Computed values

[r²SCAN] Pb3Ag2Zn2P4 (P-3m1): density of states within about 0.4 eV of the Fermi level = 0.145 states/eV per atom
[r²SCAN with HSE06 band edges] InGaP2(001) contacted by NbCrN (remark: this method failed its lab check): electron barrier = 0.74 eV, hole barrier = 0.99 eV